{"compound": "SrPdAuAl2", "space_group": "P4/nmm, #129", "method": "DFT (r2SCAN)", "interband ε_2 at 3 eV": 4.0, "interband ε_2 at 5 eV": 4.6}
{"compound": "LiZr10CoPd10Pb10", "space_group": "C222, #21", "method": "DFT (PBEsol)", "ΔH_f [eV atom⁻¹]": -0.50}
{"compound": "Sr3YFe2O9", "space_group": "P-3m1", "method": "r2SCAN+U", "interband ε_2 at 3 eV": 5.5, "interband ε_2 at 5 eV": 1.1}
{"compound": "KNaVSe3", "space_group": "C2/c, #15", "method": "r2SCAN+rVV10", "m_h* along [10−1] [m_0]": 0.54, "hole effective mass along [010] [m_0]": 1.8, "hole effective mass at 2° from [101] [m_0]": 2.5}
{"compound": "LiAgZnF4", "space_group": "Imma, #74", "method": "DFT (r2SCAN)", "mean atomic volume [Å³ per atom]": 12.7}
{"compound": "CNAS (Ca3Al3NbSi2O14)", "system": "B at the Si position", "method": "r2SCAN with HSE06 band edges", "(2+/+) level relative to the valence band maximum [eV]": 0.78, "(2+/+) level's depth below the conduction band minimum [eV]": 4.81, "(+/0) level relative to the valence band maximum [eV]": 1.08, "(+/0) level's depth below the conduction band minimum [eV]": 4.51}
{"compound": "BaZnBe2(BO3)2F2", "space_group": "P-3, #147", "system": "300 K", "method": "DFT (r2SCAN)", "median free path ℓ of the phonons that carry heat [nm]": 13, "median group speed of heat-conducting phonon modes [km s⁻¹]": 2.9, "median lifetime of heat-carrying phonons [ps]": 5.2}
{"compound": "Ba3Sc2O5F2", "space_group": "I4/mmm, #139", "method": "DFT (r2SCAN)", "high-frequency dielectric constant ε_∞": 3.63, "ionic dielectric constant ε_ion": 15.1, "refractive index n": 1.91, "birefringence Δn": 0.091, "below-gap reflectance": 0.097, "electronic polarizability [Å³ per formula unit]": 21.3}
{"compound": "CdAl4As4Se(11-26) slab", "space_group": "R3m, #160", "method": "r2SCAN+rVV10", "γ_surf [J/m2]": 0.99}
{"compound": "Ca2Ir3GaGe4", "space_group": "P-4m2", "system": "193Ir Mössbauer spectrum", "method": "DFT (r2SCAN)", "average isomer shift relative to Ir metal [mm/s]": 0.39}
{"compound": "Na2Co(CO3)2", "space_group": "R-3, #148", "method": "r2SCAN+U", "volumetric mass density [g/cm3]": 3.26, "E_hull (compound itself excluded from the hull) [meV per atom]": 3}
{"compound": "Sr16Ge3As2Te7", "space_group": "P1, #1", "method": "r2SCAN+rVV10", "mean atomic volume [Å³ per atom]": 33.3}
{"compound": "Cd3BeTe4", "space_group": "I-42m, #121", "system": "300 K", "method": "r2SCAN+rVV10", "cubic-to-harmonic force ratio in percent at classical thermal displacements": 22, "percentage contribution of four-phonon processes to the scattering of heat-carrying phonons": 21, "percentage contribution of tunneling to thermal conductivity": 2}
{"compound": "NaLiNpS3", "space_group": "P21/m", "method": "DFT (r2SCAN)", "ΔH_f [eV atom⁻¹]": -1.70}
{"compound": "La4AgGa", "space_group": "P4/mcc, #124", "method": "DFT (r2SCAN)", "PDOS(E_F) of lanthanum 5d orbitals per eV per atom of La": 1.25, "PDOS(E_F) of lanthanum 4f orbitals per eV per atom of La": 0.13, "PDOS(E_F) of silver 4d orbitals per eV per atom of Ag": 0.042, "PDOS(E_F) of gallium 4s orbitals per eV per atom of Ga": 0.030, "PDOS(E_F) of gallium 4p orbitals per eV per atom of Ga": 0.38}
{"compound": "Ag2BeSnS4", "space_group": "I-42m, #121", "method": "r2SCAN + spin-orbit coupling", "remark": "The undoped crystal's own electrons and holes change the coefficient by 10 μV/K or more up to 10¹⁹ per cm³ at 900 K, and the second set's often at heavier doping and lower temperature too. Those values, of which some even have their sign reversed, hang on the gap, and on giving electrons and holes the same relaxation time. r2SCAN usually makes a gap too narrow. HSE06 gives these bands a gap of 1.45 eV", "thermoelectric power of the undoped crystal at 600 K with density-of-states scattering [uV/K]": -638, "thermoelectric power of the undoped crystal at 900 K with density-of-states scattering [uV/K]": -412}